DFT-r2SCAN run on NiPt5 (Cmmm) finished: hull distance = 44 meV atom⁻¹, energy of cohesion = 5.54 eV atom⁻¹, DOS at EF = 0.74 per eV per atom, bare Sommerfeld coefficient = 10.44 mJ/(mol K²), density ρ = 19.15 g/cm^3, formation enthalpy with spin-orbit coupling = -0.009 eV atom⁻¹
DFT-r2SCAN run on Al₆Ga₈Zn (P3̄) finished: hull distance = 126 meV atom⁻¹, energy of cohesion = 2.92 eV atom⁻¹, DOS at EF = 0.30 per eV per atom, bare Sommerfeld coefficient = 10.5 mJ/(mol K²), density ρ = 4.82 g/cm^3
PBEsol+DMFT run on TiSc₂S₄ (Cmmm) finished: coefficient of the T-linear term in the electronic heat capacity = 17.213 mJ/(mol K²)
r²SCAN+rVV10 run on amorphous 63.8Al₂O₃-27.6HfO₂-8.6Lu₂O₃ (mol%) (remark: a learned potential made the glass) finished: vibrational entropy at 300 K = 1.86 k_B per atom, zero-point energy (ZPE) = 83.7 meV atom⁻¹
DFT-r2SCAN run on CoPd5 (P-62m) finished: hull distance = 44 meV atom⁻¹, energy of cohesion = 4.18 eV atom⁻¹, DOS at EF = 1.04 per eV per atom, bare Sommerfeld coefficient = 14.76 mJ/(mol K²), density ρ = 11.29 g/cm^3
DFT-r2SCAN run on Al₁₂Zn₇Ag (R3̄) finished: hull distance = 117 meV atom⁻¹, energy of cohesion = 2.71 eV atom⁻¹, DOS at EF = 0.39 per eV per atom, bare Sommerfeld coefficient = 18.4 mJ/(mol K²), density ρ = 4.57 g/cm^3
r²SCAN+rVV10 run on Si(NH₃)₂F₄·2NH₃ (Cmce) finished: heat capacity at 50 K and constant volume = 46 J/(mol K), heat capacity at 100 K and constant volume = 105 J/(mol K), heat capacity at 200 K and constant volume = 191 J/(mol K), heat capacity at 298 K and constant volume = 242 J/(mol K), heat capacity at 600 K and constant volume = 332 J/(mol K), heat capacity at 1000 K and constant volume = 399 J/(mol K)
DFT-r2SCAN run on CuNiSb (F4̄3m) finished: hull distance = 75 meV atom⁻¹, energy of cohesion = 3.79 eV atom⁻¹, DOS at EF = 0.48 per eV per atom, bare Sommerfeld coefficient = 3.36 mJ/(mol K²), density ρ = 8.40 g/cm^3, formation enthalpy with spin-orbit coupling = -0.091 eV atom⁻¹
DFT-r2SCAN run on InZnTi₄O₂ (P6̄m2) finished: hull distance = 133 meV atom⁻¹, energy of cohesion = 4.96 eV atom⁻¹, DOS at EF = 0.64 per eV per atom, bare Sommerfeld coefficient = 12.16 mJ/(mol K²), density ρ = 6.18 g/cm^3
DFT-r2SCAN run on AuAgPt₂Ca₄ (R3̄m) finished: hull distance = 37 meV atom⁻¹, energy of cohesion = 4.02 eV atom⁻¹, DOS at EF = 0.50 per eV per atom, bare Sommerfeld coefficient = 9.36 mJ/(mol K²), density ρ = 7.97 g/cm^3, formation enthalpy with spin-orbit coupling = -0.737 eV atom⁻¹
DFT-r2SCAN run on PdNi₃Ti₂HfAs₄ (Pm) finished: hull distance = 31 meV atom⁻¹, energy of cohesion = 4.87 eV atom⁻¹, DOS at EF = 0.21 per eV per atom, bare Sommerfeld coefficient = 5.4 mJ/(mol K²), density ρ = 8.35 g/cm^3, formation enthalpy with spin-orbit coupling = -0.753 eV atom⁻¹
DFT-r2SCAN run on Ni2ZrAl (Fm-3m) finished: ΔSC = 1.1 meV, superconducting gap spread = 43 %, London magnetic penetration depth = 62 nm, superconducting coherence length = 37 nm, phonon-enhanced Sommerfeld coefficient = 15 mJ/(K² mol of formula units), spin-summed density of states at the Fermi energy = 0.76 per eV per atom [measured: Sommerfeld coefficient 13.668 mJ/(mol K²) (Heusler)]
DFT-r2SCAN run on SnV₄C₂S (P6̄m2) finished: hull distance = 83 meV atom⁻¹, energy of cohesion = 5.65 eV atom⁻¹, DOS at EF = 0.50 per eV per atom, bare Sommerfeld coefficient = 9.52 mJ/(mol K²), density ρ = 6.34 g/cm^3, formation enthalpy with spin-orbit coupling = -0.635 eV atom⁻¹
r²SCAN+U run on MnSb2O4 (P42/mbc) finished: vibrational contribution to the entropy at 50 K = 21.0 J/(mol K), vibrational contribution to the entropy at 100 K = 57.4 J/(mol K), vibrational contribution to the entropy at 200 K = 123.2 J/(mol K), vibrational contribution to the entropy at 298 K = 175.7 J/(mol K), vibrational contribution to the entropy at 600 K = 284.2 J/(mol K), vibrational contribution to the entropy at 1000 K = 369.6 J/(mol K)
PBEsol+DMFT run on MoCoP (P-62m) finished: coefficient of the T-linear term in the electronic heat capacity = 6.783 mJ/(mol K²)
DFT-r2SCAN run on TiCuAl (Amm2) finished: hull distance = 35 meV atom⁻¹, energy of cohesion = 4.42 eV atom⁻¹, DOS at EF = 0.43 per eV per atom, bare Sommerfeld coefficient = 3.00 mJ/(mol K²), density ρ = 5.28 g/cm^3
DFT-r2SCAN run on Y2HfCo2 (Immm) finished: hull distance = 142 meV atom⁻¹, energy of cohesion = 4.88 eV atom⁻¹, DOS at EF = 0.80 per eV per atom, bare Sommerfeld coefficient = 9.40 mJ/(mol K²), density ρ = 7.71 g/cm^3, formation enthalpy with spin-orbit coupling = -0.076 eV atom⁻¹
DFT-r2SCAN run on SnIrRhLaP (P4/nmm) finished: hull distance = 40 meV atom⁻¹, energy of cohesion = 5.60 eV atom⁻¹, DOS at EF = 0.38 per eV per atom, bare Sommerfeld coefficient = 4.45 mJ/(mol K²), density ρ = 10.29 g/cm^3, formation enthalpy with spin-orbit coupling = -0.963 eV atom⁻¹
r²SCAN, harmonic run on MgN₂ (R3̄m) finished: r2SCAN ratio of the top to the bottom of the first phonon gap (1 if gapless) = 2.63, zero-point energy (r2SCAN) = 83.7 meV atom⁻¹, entropy of lattice vibrations at 298 K at the r2SCAN level = 47.4 J/(mol K)
r²SCAN+U run on ZnFeTiP₃O₁₂ (R3c) finished: vibrational contribution to the entropy at 50 K = 20 J/(mol K), vibrational contribution to the entropy at 100 K = 74 J/(mol K), vibrational contribution to the entropy at 200 K = 191 J/(mol K), vibrational contribution to the entropy at 298 K = 295 J/(mol K), vibrational contribution to the entropy at 600 K = 536 J/(mol K), vibrational contribution to the entropy at 1000 K = 745 J/(mol K)
DFT-PBEsol run on Al₃Co₂Ru (P4/mmm) finished: lowest Γ-point phonon frequency excluding acoustic modes (imaginary reported as negative) = 146.4 cm^-1, orientation-averaged linear thermal expansion coefficient αL(300 K) = 8.686 ppm/°C, mode-averaged Grüneisen parameter at room temperature = 1.702, Cp (300 K) = 133.92 J/(mol K), entropy (298.15 K) = 135.72 J/(mol K)
PBEsol+DMFT run on Ti5Fe (P4/mmm) finished: coefficient of the T-linear term in the electronic heat capacity = 20.970 mJ/(mol K²)
PBEsol+DMFT run on Hf₃VS₄Te₄ (P3m1) finished: coefficient of the T-linear term in the electronic heat capacity = 19.76 mJ/(mol K²)
DFT-PBEsol run on MgHg3Te4 (P-43m) finished: mode-averaged Grüneisen parameter at room temperature = 0.415, Cp (300 K) = 194.32 J/(mol K), entropy (298.15 K) = 398.24 J/(mol K)